Calculated properties

crystal  space group  system  theory  result
CaNiPt(101) slab  Imma, No. 74  terminated by half a plane of Ni over Ca  r2SCAN  electron work function 2.76 eV
A15 Ta3Au  -  Bi on the Ta site, 1 out of 24  r2SCAN  average DOS within approximately ±0.4 eV of the Fermi level 0.921 states/eV per atom